compound; symmetry; case; functional; result
VCu2LiS4; P-42m; temperature: 300; r²SCAN; "lattice thermal conductivity in its best direction at 300 K by the Boltzmann equation in r2SCAN 7.67 W/(m K); mean lattice thermal conductivity with one isotope of each element at 300 K by the Boltzmann equation in r2SCAN 5.85 W/(m K); share of the heat-carrying phonons' scattering that is by four-phonon collisions at 300 K by the Boltzmann equation in r2SCAN 13 %; free path beyond which half of the heat is carried at 300 K by the Boltzmann equation in r2SCAN 47.3 nm"
ThDySbO2; P4/nmm; temperature: 300; r²SCAN; "lattice thermal conductivity in its best direction at 300 K by the Boltzmann equation in r2SCAN 8.98 W/(m K); mean lattice thermal conductivity with one isotope of each element at 300 K by the Boltzmann equation in r2SCAN 6.90 W/(m K); share of the heat-carrying phonons' scattering that is by four-phonon collisions at 300 K by the Boltzmann equation in r2SCAN 8 %; free path beyond which half of the heat is carried at 300 K by the Boltzmann equation in r2SCAN 18.6 nm"
TiCu4S4; P-43m; temperature: 300; r²SCAN; "lattice thermal conductivity in its best direction at 300 K by the Boltzmann equation in r2SCAN 4.23 W/(m K); mean lattice thermal conductivity with one isotope of each element at 300 K by the Boltzmann equation in r2SCAN 4.26 W/(m K); share of the heat-carrying phonons' scattering that is by four-phonon collisions at 300 K by the Boltzmann equation in r2SCAN 21 %; free path beyond which half of the heat is carried at 300 K by the Boltzmann equation in r2SCAN 76.0 nm; lattice thermal conductivity along a at 300 K by the Boltzmann equation in r2SCAN 4.23 W/(m K); lattice thermal conductivity along b at 300 K by the Boltzmann equation in r2SCAN 4.23 W/(m K)"
ordered Hf0.5Ti0.5Cl2; Pmmn; temperature: 300; r2SCAN+rVV10; "lattice thermal conductivity in its best direction at 300 K by the Boltzmann equation in r2SCAN 29.52 W/(m K); mean lattice thermal conductivity with one isotope of each element at 300 K by the Boltzmann equation in r2SCAN 17.63 W/(m K); share of the heat-carrying phonons' scattering that is by four-phonon collisions at 300 K by the Boltzmann equation in r2SCAN 3 %; free path beyond which half of the heat is carried at 300 K by the Boltzmann equation in r2SCAN 81.4 nm"
CdRh2O4; Fd-3m; -; r²SCAN; "lattice thermal conductivity in its best direction at 300 K by the Boltzmann equation in r2SCAN 25.18 W/(m K); free path beyond which half of the heat is carried at 300 K by the Boltzmann equation in r2SCAN 114.0 nm; mean lattice thermal conductivity with one isotope of each element at 300 K by the Boltzmann equation in r2SCAN 25.48 W/(m K); share of the heat-carrying phonons' scattering that is by four-phonon collisions at 300 K by the Boltzmann equation in r2SCAN 4 %"
SnCs2Te5; I4/mcm; temperature: 300; r²SCAN; "lattice thermal conductivity in its best direction at 300 K by the Boltzmann equation in r2SCAN 0.71 W/(m K); lattice thermal conductivity in its worst direction at 300 K by the Boltzmann equation in r2SCAN 0.31 W/(m K); ratio of the best direction's lattice thermal conductivity to the worst's at 300 K by the Boltzmann equation in r2SCAN 2.29; mean lattice thermal conductivity with one isotope of each element at 300 K by the Boltzmann equation in r2SCAN 0.44 W/(m K); mean width of the phonons, as a share of their frequency, in r2SCAN at 300 K 4.0 %; share of the lattice thermal conductivity that is tunnelling between modes in r2SCAN at 300 K 22 %"
marcasite-type OsP2; -; temperature: 300; r²SCAN; "lattice thermal conductivity in its best direction at 300 K by the Boltzmann equation in r2SCAN 40.38 W/(m K); lattice thermal conductivity in r2SCAN at 300 K in the worst direction 37.70 W/(m K); ratio of the lattice thermal conductivity in r2SCAN at 300 K in the best direction to that in the worst 1.1; mean lattice thermal conductivity with one isotope of each element at 300 K by the Boltzmann equation in r2SCAN 39.79 W/(m K); mean width of the phonons, as a share of their frequency, in r2SCAN at 300 K 0.5 %; share of the lattice thermal conductivity that is tunnelling between modes at 300 K by the Boltzmann equation in r2SCAN 0.0 %"
Rb2PtI6; I4/m; temperature: 300; r2SCAN+rVV10; "lattice thermal conductivity in its best direction at 300 K by the Boltzmann equation in r2SCAN 0.27 W/(m K); lattice thermal conductivity in its worst direction at 300 K by the Boltzmann equation in r2SCAN 0.21 W/(m K); ratio of the best direction's lattice thermal conductivity to the worst's at 300 K by the Boltzmann equation in r2SCAN 1.28; mean lattice thermal conductivity with one isotope of each element at 300 K by the Boltzmann equation in r2SCAN 0.25 W/(m K); mean width of the phonons, as a share of their frequency, in r2SCAN with dispersion forces at 300 K 7.9 %; share of the lattice thermal conductivity that is tunnelling between modes in r2SCAN with dispersion forces at 300 K 28 %"
KMgAs; P4/nmm; -; r²SCAN; "lattice thermal conductivity in its best direction at 300 K by the Boltzmann equation in r2SCAN 5.76 W/(m K); free path beyond which half of the heat is carried at 300 K by the Boltzmann equation in r2SCAN 22.1 nm; mean lattice thermal conductivity with one isotope of each element at 300 K by the Boltzmann equation in r2SCAN 4.54 W/(m K); share of the heat-carrying phonons' scattering that is by four-phonon collisions at 300 K by the Boltzmann equation in r2SCAN 12 %; lattice thermal conductivity along a at 300 K by the Boltzmann equation in r2SCAN 5.76 W/(m K); lattice thermal conductivity along b at 300 K by the Boltzmann equation in r2SCAN 5.76 W/(m K)"
NaAg2BiO4; P2/c; temperature: 300; r²SCAN; "lattice thermal conductivity in its best direction at 300 K by the Boltzmann equation in r2SCAN 1.40 W/(m K); lattice thermal conductivity in its worst direction at 300 K by the Boltzmann equation in r2SCAN 0.88 W/(m K); ratio of the best direction's lattice thermal conductivity to the worst's at 300 K by the Boltzmann equation in r2SCAN 1.59; mean lattice thermal conductivity with one isotope of each element at 300 K by the Boltzmann equation in r2SCAN 1.06 W/(m K); mean width of the phonons, as a share of their frequency, in r2SCAN at 300 K 5.7 %; share of the lattice thermal conductivity that is tunnelling between modes in r2SCAN at 300 K 25 %"
Sm3Ga5HfO14; P3; temperature: 300; r²SCAN; "lattice thermal conductivity in its best direction at 300 K by the Boltzmann equation in r2SCAN 1.77 W/(m K); mean lattice thermal conductivity with one isotope of each element at 300 K by the Boltzmann equation in r2SCAN 1.39 W/(m K); share of the heat-carrying phonons' scattering that is by four-phonon collisions at 300 K by the Boltzmann equation in r2SCAN 17 %; free path beyond which half of the heat is carried at 300 K by the Boltzmann equation in r2SCAN 8.0 nm; lattice thermal conductivity along a at 300 K by the Boltzmann equation in r2SCAN 1.19 W/(m K); lattice thermal conductivity along b at 300 K by the Boltzmann equation in r2SCAN 1.19 W/(m K)"
AlGaCaAs2; P63mc; temperature: 300, grain: 50; r2SCAN+rVV10; "lattice thermal conductivity in its best direction at 300 K by the Boltzmann equation in r2SCAN 9.82 W/(m K); mean lattice thermal conductivity with one isotope of each element at 300 K by the Boltzmann equation in r2SCAN 8.37 W/(m K); share of the heat-carrying phonons' scattering that is by four-phonon collisions at 300 K by the Boltzmann equation in r2SCAN 7 %; free path beyond which half of the heat is carried at 300 K by the Boltzmann equation in r2SCAN 37.0 nm; share of the lattice thermal conductivity in r2SCAN with dispersion forces at 300 K that is left in grains of 50 nm 53 %"